Simulation summary

Task: estimate the r2SCAN meta-GGA result for orthorhombic Ca2Pt2Ge (#43).
Answer: Ge quadrupolar coupling constant CQ (absolute value) 19.3 MHz and frequency of the uppermost Ge NQR line 3.16 MHz

Task: estimate the r2SCAN+rVV10 result for CsKInCl3 (C2/m).
Answer: K quadrupolar coupling constant CQ (absolute value) 1.66 MHz, frequency of the uppermost K NQR line 0.871 MHz, main component Vzz of the EFG tensor at In -5.39 ×10²¹ V/m², quadrupole asymmetry parameter for indium 0.86, In quadrupolar coupling constant CQ (absolute value) 101 MHz and frequency of the uppermost In NQR line 15.7 MHz

Task: estimate the r2SCAN+U+rVV10 result for monoclinic NaV2Br6 (#12).
Answer: V quadrupolar coupling constant CQ (absolute value) 4.05 MHz and frequency of the uppermost V NQR line 0.805 MHz

Task: estimate the r2SCAN+rVV10 result for rhombohedral CsSbO3 (#148).
Answer: Sb quadrupolar coupling constant CQ (absolute value) 17.4 MHz, frequency of the uppermost Sb NQR line 5.21 MHz, main component Vzz of the EFG tensor at O 9.09 ×10²¹ V/m², quadrupole asymmetry parameter for oxygen 0.75, O quadrupolar coupling constant CQ (absolute value) 5.63 MHz and frequency of the uppermost O NQR line 1.55 MHz